compound & method & remark & result \\
\hline
tetragonal YSi$_2$(001) on B$_6$O(0001) & r2SCAN+rVV10 with HSE06 band edges & this method failed a lab check: a barrier's change between two metals on one substrate & electron barrier 0.16 eV; hole barrier 2.64 eV \\
crystalline NiRu deposited on a-ZrO$_2$, with 7 O/nm² at the interface & r2SCAN & a learned potential made the glass; this method failed its lab check & effective work function 5.331 eV \\